* Mo2GaC MAX phase [#194]: r2SCAN density 8.59 g/cm³, energy above competing phases 44 meV/atom, cohesive energy 5.55 eV/atom, states at Fermi level 0.54 per eV per atom [experiment: density 8.79 g/cm³ (theoretical density from lattice parameters)]
* RuAgCu2 [#123]: PBEsol lowest optical phonon at the zone centre (negative if imaginary) -42.32 cm⁻¹
* BAs with 25% BP, doped with 10^17.44 cm⁻³ Si, grown at 900 °C with anion share 0: our DFT code (r2SCAN) log10 of the holes per cm³ 17.35, acceptor level 0.0530 eV, supersaturation -0.602 eV
* CrCoB [Ima2]: PBE volume 8.9 Å³ per atom
* Cr(BF4)F [C2]: r2SCAN+rVV10 energy of formation -2.93 eV per atom
* Ge7Si5 [#157]: r2SCAN+rVV10 density-of-states mass of the electrons 0.41 mₑ, electron mass in the lightest direction 0.23 mₑ, electron mass in the heaviest direction 0.29 mₑ, electrons' distance to the next band at their edge 0.32 eV, density-of-states mass of the holes 0.56 mₑ, hole mass in the lightest direction 0.30 mₑ
* TiMoC [#160]: r2SCAN+SOC density of states within about 0.2 eV of the Fermi level 0.680 states/eV per atom, mean Fermi velocity 2.608 10⁵ m/s
* Ga2PSb [#115]: PBEsol density 5.039 g/cm³, mean distance to the nearest neighbour 2.459 Å, lattice constant a 4.078 Å, lattice constant c 5.790 Å, mean distance from the Sb site to its 4 nearest neighbours 2.593 Å
* SbBO3 [Cc]: r2SCAN, of the electrons alone, at long wavelengths refractive index 1.777, birefringence 0.184
* lithium metaphosphate [#60]: DD-r2SCANH excess of the least direct gap over the band gap by DD-r2SCANH 0.00 eV
* calcium dichloride [#225]: LDA (remark: without LO-TO splitting) top optical phonon 206 cm⁻¹
* SnSe doped to 10^20.1 cm⁻³ with lithium, grown at 400 °C in 10^−2.5 bar of hydrogen with the anion chemical potential a fraction 1 of the way from the anion-poor to the anion-rich limit, and subsequently annealed at 275 °C: VASP (PBEsol with hybrid band edges) log10 of the holes per cm³ 20.07, log10 of the compensating charge per cm³ 18.16, log10 of the solubility per cm³ 19.45, supersaturation 0.201 eV
* HfMoTi2N4 [#99]: PBE (remark: doubtful: it includes the strain energy of another functional's geometry) energy of formation -1.32 eV per atom
* MgRh4Al3 [#229]: phonons alone in r2SCAN, at 300 K mean free path of electrons at 300 K in r2SCAN 74.2 nm
* Li2PdSn [F-43m]: r2SCAN density 6.24 g/cm³, cohesive energy 3.22 eV/atom, states at Fermi level 0.33 per eV per atom
* fluorite thorium oxide: r2SCAN+U net moment 0.00 μB per atom